## KCr₃Si₂O₉ [Cmcm, orthorhombic]
PBE+U results
volume of the conventional unit cell (Z = 4): 769.2 Å³

## MnV₂O₇ [Pa3̄, cubic]
r²SCAN+U results
volume of the conventional unit cell: 577.6 Å³
number of atoms in the cell: 40